crystal  space group  functional  minimum first-shell distance around Zn [angstrom]  d$_{max}$ from Zn to its first coordination shell [angstrom]
C$_4$H$_{10}$Cl$_2$N$_{10}$Zn  C2/c  r²SCAN+rVV10  1.996  1.996